DFT results

When Sc2PtZn (Fm-3m) is calculated with DFT (r2SCAN), the elastic constant (C11) is 164 GPa, the elastic constant (C12) is 92.7 GPa and the elastic constant (C44) is 62.0 GPa.
We ran DFT (r2SCAN) on Ba5(PO4)3Br (P63/m) and found that its elastic constant (C11) is 96.2 GPa, its elastic constant (C12) is 39.3 GPa, its elastic constant (C13) is 48.8 GPa, its elastic constant (C33) is 124 GPa and its elastic constant (C44) is 33.4 GPa.
We ran DFT (r2SCAN) on Sr2Ti6O11N2 (Cm) and found that its elastic constant (C46) is 13.2 GPa.
We ran DFT (r2SCAN) on Li2In2SiS6 (Cc) and found that its elastic constant (C46) is -1.3 GPa.
We ran DFT (r2SCAN) on Mg4NiSb (Immm) (remark: elastically unstable) and found that its elastic constant (C11) is 80.8 GPa, its elastic constant (C12) is 35.7 GPa, its elastic constant (C13) is 24.5 GPa, its elastic constant (C22) is 57.3 GPa, its elastic constant (C23) is 22.4 GPa and its elastic constant (C33) is 104 GPa.
When Ti5Sb3P (P63/mcm) is calculated with DFT (r2SCAN), the elastic constant (C11) is 229 GPa, the elastic constant (C12) is 90.0 GPa, the elastic constant (C13) is 80.0 GPa, the elastic constant (C33) is 160 GPa and the elastic constant (C44) is 67.4 GPa.
When La3InTe6 (Cmc21) is calculated with r2SCAN+rVV10, the elastic constant (C11) is 74.7 GPa, the elastic constant (C12) is 25.2 GPa, the elastic constant (C13) is 27.2 GPa, the elastic constant (C22) is 62.3 GPa, the elastic constant (C23) is 22.1 GPa and the elastic constant (C33) is 68.8 GPa.
When Ca2Rh5Ga4 (Fmmm) is calculated with DFT (r2SCAN), the elastic constant (C44) is 36.0 GPa, the elastic constant (C55) is 50.9 GPa and the elastic constant (C66) is 40.6 GPa.